Sc3HfN4 (P63/mmc)
functional: r2SCAN meta-GGA
magnetic moment: 0.00 μB per formula unit